{"formula": "monoclinic AgTeCl", "sg": "C2/m, monoclinic", "xc": "r2SCAN+rVV10", "Bader volume averaged over Ag sites [Å3]": 23.0, "Bader volume averaged over Te sites [Å3]": 34.5, "Bader volume averaged over Cl sites [Å3]": 28.8}
{"formula": "triclinic AgGaGeS4", "sg": "P1, triclinic", "xc": "r2SCAN", "Bader volume averaged over Ag sites [Å3]": 22.9, "Bader volume averaged over Ga sites [Å3]": 12.2, "Bader volume averaged over Ge sites [Å3]": 12.5, "Bader volume averaged over S sites [Å3]": 28.1}
{"formula": "trigonal Ba6Ru3O14", "sg": "P3, trigonal", "xc": "r2SCAN", "Bader volume averaged over Ba sites [Å3]": 24.7, "Bader volume averaged over Ru sites [Å3]": 12.2, "Bader volume averaged over O sites [Å3]": 16.3}
{"formula": "orthorhombic YBi2TaO8", "sg": "Cmmm, orthorhombic", "xc": "r2SCAN", "Bader volume averaged over Y sites [Å3]": 12.9, "Bader volume averaged over Bi sites [Å3]": 15.2, "Bader volume averaged over Ta sites [Å3]": 9.3, "Bader volume averaged over O sites [Å3]": 14.8}
{"formula": "trigonal BaLaPd2Ga2", "sg": "P-3m1, trigonal", "xc": "r2SCAN", "Bader volume averaged over Ba sites [Å3]": 28.8, "Bader volume averaged over La sites [Å3]": 22.0, "Bader volume averaged over Pd sites [Å3]": 27.4, "Bader volume averaged over Ga sites [Å3]": 22.2}
{"formula": "trigonal CaCoOsO6", "sg": "P312, trigonal", "xc": "r2SCAN+U", "Bader volume averaged over Ca sites [Å3]": 12.4, "Bader volume averaged over Co sites [Å3]": 7.0, "Bader volume averaged over Os sites [Å3]": 9.6, "Bader volume averaged over O sites [Å3]": 13.2}
{"formula": "monoclinic ZnC2O4N4H6", "sg": "Pc, monoclinic", "xc": "r2SCAN+rVV10", "Bader volume averaged over Zn sites [Å3]": 10.1, "Bader volume averaged over C sites [Å3]": 3.4, "Bader volume averaged over O sites [Å3]": 14.8, "Bader volume averaged over N sites [Å3]": 11.7, "Bader volume averaged over H sites [Å3]": 2.7}
{"formula": "orthorhombic Sr3Ag2Ga9", "sg": "Immm, orthorhombic", "xc": "r2SCAN", "Bader volume averaged over Sr sites [Å3]": 18.4, "Bader volume averaged over Ag sites [Å3]": 22.1, "Bader volume averaged over Ga sites [Å3]": 21.4}
{"formula": "cubic Ra2AgIO6", "sg": "Fm-3m, cubic", "xc": "r2SCAN", "Bader volume averaged over Ag sites [Å3]": 16.3, "Bader volume averaged over Ra sites [Å3]": 26.2, "Bader volume averaged over I sites [Å3]": 8.6, "Bader volume averaged over O sites [Å3]": 13.5}
{"formula": "hexagonal Mg", "sg": "P63/mmc, hexagonal", "xc": "r2SCAN", "Bader volume averaged over Mg sites [Å3]": 21.5}
{"formula": "orthorhombic CaNiUS3", "sg": "Cmcm, orthorhombic", "xc": "r2SCAN", "Bader volume averaged over Ca sites [Å3]": 13.7, "Bader volume averaged over Ni sites [Å3]": 12.9, "Bader volume averaged over U sites [Å3]": 19.3, "Bader volume averaged over S sites [Å3]": 25.2}
{"formula": "tetragonal Sc2Ni4ZnGa3", "sg": "P-4m2, tetragonal", "xc": "r2SCAN", "Bader volume averaged over Sc sites [Å3]": 11.4, "Bader volume averaged over Ni sites [Å3]": 15.5, "Bader volume averaged over Zn sites [Å3]": 13.9, "Bader volume averaged over Ga sites [Å3]": 16.0}
{"formula": "monoclinic Ti3Pd4Al2", "sg": "C2/m, monoclinic", "xc": "r2SCAN", "Bader volume averaged over Ti sites [Å3]": 10.8, "Bader volume averaged over Pd sites [Å3]": 21.2, "Bader volume averaged over Al sites [Å3]": 9.8}
{"formula": "hexagonal Nb3B2As", "sg": "P63/mmc, hexagonal", "xc": "r2SCAN", "Bader volume averaged over Nb sites [Å3]": 12.9, "Bader volume averaged over B sites [Å3]": 12.6, "Bader volume averaged over As sites [Å3]": 20.1}
{"formula": "triclinic C22H8F14N2O4", "sg": "P-1, triclinic", "xc": "r2SCAN+rVV10", "Bader volume averaged over C sites [Å3]": 7.3, "Bader volume averaged over H sites [Å3]": 5.8, "Bader volume averaged over O sites [Å3]": 17.3, "Bader volume averaged over N sites [Å3]": 11.0, "Bader volume averaged over F sites [Å3]": 14.1}
{"formula": "triclinic C9H15N3O", "sg": "P-1, triclinic", "xc": "r2SCAN+rVV10", "Bader volume averaged over C sites [Å3]": 8.3, "Bader volume averaged over H sites [Å3]": 6.1, "Bader volume averaged over O sites [Å3]": 17.0, "Bader volume averaged over N sites [Å3]": 12.9}